Simulation summary

Task: estimate the r²SCAN result for YCuZn2 in Cmcm.
Answer: interband ε2 (3 eV) 13 and interband ε2 (5 eV) 6.2